Simulation summary

Calculations on a BaSrTa2O7(100) slab [Immm] (top layer BaSrTa2O7, then BaSrTa2O7, from the bulk band edges) with HSE06 hybrid DFT yield a surface ionization energy of 6.2 eV. Calculations on a BeCdSn2As4(110) slab [I-42m] (top layer half a layer of As, then BeCdAs2, from the bulk band edges) with r2SCAN+rVV10 yield a surface ionization energy of 5.0 eV. With r2SCAN+D3(BJ), we obtain for the (001) surface of Hf2TiO6 [P42/mnm] (4.7 Å film) a surface ionization energy of 4.4 eV. With HSE06 hybrid DFT, we obtain for a MgGa4O7(40-1) slab [C2/c] (top layer MgGa4O7, then MgGa4O7, from the bulk band edges) a surface ionization energy of 8.6 eV. Calculations on the (31-2) surface of Sn4SbPTe4 [C2/m] with r2SCAN meta-GGA yield a surface ionization energy of 4.2 eV. Calculations on an isolated sheet of In3Ga3STe5 [Cm] (1 monolayer) with r2SCAN+D3(BJ) (remark: doubtful) yield a surface ionization energy of 5.4 eV. Calculations on the (001) surface of BiSeBr [Pnma] (ending in Br over Bi, from the bulk band edges) with r2SCAN+rVV10 yield a surface ionization energy of 6.7 eV. Calculations on a (010)-oriented surface of krauskopfite (BaSi2O4(OH)2·2H2O) (top layer H (out of OH), then O, H, O (out of OH) and H, from the bulk band edges) with HSE06 hybrid DFT yield a surface ionization energy of 7.8 eV. Calculations on a C28H26Mn2N4O10(011) slab [P-1] (top layer H (out of CH), then 2 H (out of C3H3O), 2 H, half a layer of C, C3HO (out of C3H3O), H, C (out of CH) and CHNO, from the bulk band edges) with r2SCAN+rVV10 yield a surface ionization energy of 4.0 eV. Calculations on the (100) surface of tetragonal LaOF [P4/nmm] (ending in half a plane of LaOF over LaOF, from the bulk band edges) with r2SCAN meta-GGA yield a surface ionization energy of 5.3 eV. With r2SCAN meta-GGA, we obtain for a Cd2Zn2Te3Se(101) slab [C2] a surface ionization energy of 5.6 eV. Calculations on the (103) surface of SrHfS4 [P42/mmc] with r2SCAN+rVV10 yield a surface ionization energy of 5.7 eV. Calculations on a MgBeSe2(102) slab [I-42d] with r2SCAN meta-GGA yield a surface ionization energy of 6.3 eV. With r2SCAN meta-GGA, we obtain for a magnesium cobalt sulfide(110) slab [Fd-3m] (top layer MgCoS2, then S, from the bulk band edges) a surface ionization energy of 5.7 eV. With r2SCAN meta-GGA, we obtain for a TmSiO(0001) slab [R-3m] (remark: 4f levels left out) a surface ionization energy of 3.3 eV. Calculations on a Sr2Ru3O8(110) slab [C2/m] (top layer O, then O and Sr, from the bulk band edges) with HSE06 hybrid DFT yield a surface ionization energy of 4.7 eV. Calculations on a ZrP2S6(201) slab [P4_2/m] (top layer S, then S, from the bulk band edges) with HSE06 hybrid DFT yield a surface ionization energy of 6.7 eV. Calculations on a M'-thulium tantalate(001) slab (top layer half a layer of O, then O, from the bulk band edges) with HSE06 hybrid DFT (remark: 4f levels left out) yield a surface ionization energy of 8.8 eV. Calculations on a molybdenum dinitride(10-10) slab [P-6m2] (top layer 2 N, then Mo, from the bulk band edges) with HSE06 hybrid DFT yield a surface ionization energy of 5.2 eV. Calculations on an isolated sheet of Ge2SeTe (ε_biax = +1.5% in plane) with DFT-LDA (remark: doubtful) yield an ionization potential of 4.6 eV. Calculations on a Li7NbO6(11-23) slab [R3] (top layer Li, then Li and Li, from the bulk band edges) with HSE06 hybrid DFT yield a surface ionization energy of 5.6 eV. With HSE06 hybrid DFT, we obtain for the (010) surface of C12H16CuN4O4 [P21/c] (ending in half a plane of H over H, H, H, O, CO, C, C2H3, C, N, CuC2H2N2, N, C, C2H3, C, CO, O, H, H, H, 2 H and H, from the bulk band edges) a surface ionization energy of 6.1 eV. Calculations on a VSiO(PO4)2(100) slab [P4/ncc] (top layer half a layer of O, then P, half a layer of O, O, O, VSiO, O, O, 2 O, P, P, 2 O and O, from the bulk band edges) with HSE06 hybrid DFT yield a surface ionization energy of 10.1 eV. Calculations on a Ba3NiRu2O9(10-11) slab [P6_3/mmc] (top layer BaO, then half a layer of Ni and BaO, from the bulk band edges) with r2SCAN+U yield a surface ionization energy of 3.8 eV.